DFT results

TaRu2Sb (space group P4/mmm)
functional: PBEsol+DMFT
γel: 8.484 mJ/(mol K²)

BaAg3Te3 (space group P63/m)
functional: r2SCAN+rVV10
convex hull distance ΔE_hull: 103 meV/atom
atomization energy per atom: 3.32 eV per atom
density of states at the Fermi energy: 0.60 per eV per atom
γ_band: 9.87 mJ/(mol K²)
theoretical density: 6.16 g/cc
ΔHf (incl. SOC): -0.577 eV per atom

HfZr2CrC4 (space group C2/m), on the lattice of HfTi2CrC4
functional: PBEsol+DMFT
γel: 17.360 mJ/(mol K²)

ZnIrF6 (space group R-3)
functional: DFT-r2SCAN
heat capacity at constant volume (50 K): 34.4 J/(mol K)
heat capacity at constant volume (100 K): 84.8 J/(mol K)
heat capacity at constant volume (200 K): 142.4 J/(mol K)
heat capacity at constant volume (298 K): 167.2 J/(mol K)
heat capacity at constant volume (600 K): 190.4 J/(mol K)
heat capacity at constant volume (1000 K): 196.0 J/(mol K)